Computed values

tetragonal ZrTiSe4 (P-4m2) / DFT-PBE / cell volume 138.6 Å³ / number of formula units Z 1
rhombohedral Ba6LaY(BO3)6 (R-3) / DFT (r2SCAN) / unit-cell volume (hexagonal axes, Z = 3) 1418 Å³
tetragonal Mg2LaPtGa (I4mm) / DFT (r2SCAN) / unit-cell volume 221.3 Å³ / number of atoms in the cell 10
cubic ScAuSi (F-43m) / r²SCAN+rVV10 / cell volume V 231.4 Å³ / number of atoms in the cell 12 / volume per atom 19.28 Å³